cobalt aluminide (CoAl) (P-6m2, no. 187)
functional: SevenNet-l3i5 (machine-learned potential)
volume of the conventional unit cell: 25.23 Å³
number of atoms in the cell: 2

IrKSe2 (R-3m, no. 166)
functional: r²SCAN
conventional cell volume (hexagonal axes, 12 atoms): 274.6 Å³
volume per atom: 22.88 Å³

GaSr4Zn (P4/mmm, no. 123)
functional: r2SCAN+rVV10
unit cell volume (Z = 1): 220.1 Å³

cubic Y2O3 (Ia-3)
functional: HSE
volume of the conventional unit cell (Z = 16): 1187 Å³
volume per atom: 14.84 Å³

AlFeO3 (R3c, no. 161)
functional: r²SCAN
conventional cell volume (hexagonal axes, Z = 6): 276.6 Å³

In2PN (P-4m2)
functional: GGA-PBEsol
volume of the conventional unit cell: 80.08 Å³
number of formula units Z: 1

Mo2Ru3 (P3m1, no. 156)
functional: r²SCAN
cell volume: 144.2 Å³
number of atoms in the cell: 10

Br6K3La (R-3, no. 148)
functional: r²SCAN
cell volume (hexagonal axes): 1227 Å³
number of formula units Z: 3
volume per atom: 40.91 Å³

CuNi2Ta (I4/mmm, no. 139)
functional: LAK
unit cell volume (Z = 2): 103.6 Å³
volume per atom: 12.96 Å³

BiNbO3 (P21/c, no. 14)
functional: r2SCAN+rVV10
volume of the unit cell (80 atoms): 1253 Å³

Hf3Si2 (P4/mbm, no. 127)
functional: r²SCAN
unit-cell volume (Z = 2): 179.4 Å³

zirconium dioxide (ZrO2) (P42/nmc, no. 137)
functional: LDA
remark: doubtful
cell volume V (6 atoms): 64.93 Å³

HI2K (P63/mmc, no. 194)
functional: r2SCAN+D3(BJ)
unit cell volume (Z = 2): 354.1 Å³
volume per atom: 44.26 Å³

α-iron(III) oxide
functional: optB86b-vdW
unit cell volume (hexagonal axes, 30 atoms): 293.7 Å³
volume per atom: 9.790 Å³

rhodium metal (Rh) (Fm-3m, no. 225)
functional: SevenNet-0 (machine-learned potential)
cell volume: 57.03 Å³
number of atoms in the cell: 4
volume per atom: 14.26 Å³

Li3As (Fm-3m)
functional: PET-MAD-S 1.6+D3(BJ) (machine-learned potential)
cell volume: 219.4 Å³
number of atoms in the cell: 16

platinum dioxide (PtO2) (Pbcn, no. 60)
functional: r2SCAN+rVV10
unit cell volume: 127.6 Å³
number of formula units Z: 4
volume per atom: 10.63 Å³

LiNaS (P63/mmc, no. 194)
functional: r2SCAN+rVV10
unit cell volume: 104.0 Å³
number of atoms in the cell: 6

InNaO6Te2 (Pbca, no. 61)
functional: HSE06+D3
cell volume (Z = 8): 1159 Å³

Ba2MgNZn (P4/mmm, no. 123)
functional: r²SCAN
conventional cell volume (5 atoms): 137.9 Å³

CsHgSe3Y (Cmcm, no. 63)
functional: r2SCAN+rVV10
cell volume V: 741.1 Å³
number of formula units Z: 4
volume per atom: 30.88 Å³

Cd2GaZr (I4/mmm, no. 139)
functional: PET-OMAD-S (machine-learned potential)
unit cell volume (Z = 2): 156.9 Å³

Co2FeNiPt4 (P2/m, no. 10)
functional: EAM (force field)
unit cell volume: 102.3 Å³
number of atoms in the cell: 8
volume per atom: 12.79 Å³

MgInSe2I (P2/m)
functional: GGA-PBEsol
conventional cell volume (5 atoms): 141.7 Å³

CuScSn (P63mc, no. 186)
functional: r²SCAN
unit-cell volume (6 atoms): 114.4 Å³

CaMgO3Zn (P3m1, no. 156)
functional: GGA-PBEsol
unit cell volume: 81.39 Å³
number of formula units Z: 1

Heusler AlPd2Zr (Fm-3m, no. 225)
functional: r²SCAN
volume of the conventional unit cell: 265.0 Å³
number of atoms in the cell: 16

Br6HfMn (R-3, no. 148)
functional: r2SCAN+rVV10
volume of the conventional unit cell (hexagonal axes): 669.9 Å³
number of formula units Z: 3
volume per atom: 27.91 Å³

As2BaMnRh (I-4m2, no. 119)
functional: PET-OMat-S (machine-learned potential)
volume of the conventional unit cell (Z = 2): 216.6 Å³

CMoSiW (P3m1, no. 156)
functional: AM05
unit cell volume: 49.01 Å³
number of formula units Z: 1
volume per atom: 12.25 Å³

wurtzite CdS (P63mc)
functional: PET-OMAD-S+D3(BJ) (machine-learned potential)
volume of the conventional unit cell (4 atoms): 96.16 Å³
volume per atom: 24.04 Å³

veszelyite (Cu2Zn(PO4)(OH)3·2H2O)
functional: r²SCAN
cell volume V (80 atoms): 724.0 Å³